compound  symmetry  theory  remark  result
LaTiBiO6  P312  DFT-PBEsol  -  atomic volume 14.2 Å³/atom
Co2NiPtAl4  R-3m  DFT-r2SCAN  -  unscreened plasma frequency 5.74 eV; √⟨v_F²⟩ 8.73 ×10⁵ m/s; λ × ρ_0 13.4 ×10⁻¹⁶ Ω m²; minimum plasma frequency 5.54 eV; maximum plasma frequency 5.83 eV; best-axis ρλ 13.0 ×10⁻¹⁶ Ω m²
ScInF4  C2/c  DFT-HSE06  -  calculated minimum direct band gap 3.78 eV; calculated SOC-corrected band gap 3.66 eV
In2S2BrI  Pmm2  PET-OMat-S+D3(BJ) (machine-learned potential)  without LO-TO splitting  highest-frequency Γ mode without LO–TO splitting 317 cm^-1
VOF (vanadium(III) oxyfluoride)  P21  r2SCAN+U and HSE06  -  highest polar LO phonon frequency 783 cm^-1
cubic NiAl (110) covered by hexagonal Nb2AlC (0001), lattice match 4  -  r2SCAN+rVV10  -  W_sep 4.32 J m⁻²; shortest nearest-neighbor distance across the interface 2.55 Å; ΔΦ (Nb2AlC relative to NiAl) -0.114 eV
ZrNiB4  Pbam  DFT-r2SCAN  -  principal component of the electric field gradient at the zirconium site -1.35 ×10²¹ V/m²; η_Q(Zr) 0.62; absolute value of eQV_zz/h at the zirconium nucleus 5.75 MHz; highest zero-field quadrupole resonance frequency of the Zr nuclei 1.62 MHz; principal component of the electric field gradient at the nickel site 3.44 ×10²¹ V/m²; η_Q(Ni) 0.22
Y2Cu2In  P4/mbm  DFT-r2SCAN  metallic, and in good metals electrons carry most of the heat  κ_el at room temperature from the Wiedemann–Franz relation 17 W/m-K; ratio of bulk modulus to shear modulus 2.35; longitudinal wave speed c_L 4.28 km/s; transverse elastic wave velocity v_t 2.23 km/s; Debye velocity 2.50 km/s; Debye temp. 269 K; minimum lattice thermal conductivity 0.64 W/m-K
Sc2HfAlN  P4/mmm  DFT-r2SCAN  -  resistivity × MFP, worst axis 14.9 ×10⁻¹⁶ Ω m²
LiHSO4 (lithium bisulfate)  P21/c  r2SCAN+rVV10 shifted to the HSE06 gap  -  n(0) 1.53; high-frequency dielectric constant 2.34; real part of the complex refractive index at 589 nm 1.54; birefringence in the long-wavelength limit 0.053; Δn(589 nm) 0.054; constringence 90
Ca2Mg2GeSi  P-6m2  DFT-r2SCAN  -  E_f -0.49 eV per atom
CaCu6Ge2  P4/mmm  DFT-r2SCAN  -  atomic volume 14.7 Å³/atom
Ca2Ni3ZnSi4  P-4m2  DFT-r2SCAN  -  principal component of the electric field gradient at the calcium site 1.41 ×10²¹ V/m²; η_Q(Ca) 0.40; absolute value of eQV_zz/h at the calcium nucleus 1.39 MHz; highest zero-field quadrupole resonance frequency of the Ca nuclei 0.293 MHz; principal component of the electric field gradient at the zinc site -0.62 ×10²¹ V/m²; η_Q(Zn) 0.00
CaMg2Zn3  P63/mmc  DFT-r2SCAN  -  atomic volume 20.0 Å³/atom
C16 Zr2Fe  -  DFT-r2SCAN  -  highest magnetic moment on any atom 2.26 Bohr magnetons; magnetization 0.32 T; absolute spin polarisation at the Fermi level 29 %; energy by which FM order is favored over the best competing order 16 meV per magnetic atom
NiGaCm3S7  P63  DFT-r2SCAN  -  nickel 3d occupation number per atom 8.5; Ni 3d-band center vs. VBM (occupied states) -2.21 eV; gallium 4s occupation number per atom 0.9; Ga 4s-band center vs. VBM (occupied states) -7.79 eV; gallium 4p occupation number per atom 1.7; occupation number n_6d per Cm atom 1.9